Simulation summary

formula & symmetry & theory & bulk elastic modulus [GPa] \\
\hline
rhombohedral RbLuS₂ & R-3m, rhombohedral & r²SCAN+rVV10 & 51 \\
orthorhombic VW₃Mo₂ & Cmmm, orthorhombic & r2SCAN & 284 \\